* tetragonal BaRhCoP2 (I-4m2): DFT-PBEsol density of electronic states g(E) within roughly 0.2 eV on either side of the Fermi level 0.778 states/eV per atom, G_H 54.58 GPa, modulus of elasticity (Hill average) 137.7 GPa, elastic tensor component C11 179.7 GPa, elastic tensor component C12 63.87 GPa, elastic tensor component C13 64.05 GPa
* I4/mmm Bi2O2Se(101) on R-3m Bi2Te3(0001): r2SCAN+rVV10 work of separation per unit area 0.316 J/m², shortest interfacial contact distance 3.31 Å
* hexagonal Ti4InC3 (P63/mmc): DFT-r2SCAN density 5.65 g/cm^3, ΔE vs. competing phases 1 meV/atom, energy of cohesion 6.41 eV per atom, density of states at the Fermi level 0.26 per eV per atom
* Si–SiSn (Sn content 12.5%) heterointerface (substrate: Ge(110)): HSE06 with spin–orbit coupling barrier height for electrons going from the first layer to the second layer 0.128 eV, barrier height for holes going from the first layer to the second layer -0.155 eV, computed band gap of the first layer 0.845 eV, computed band gap of the second layer 0.817 eV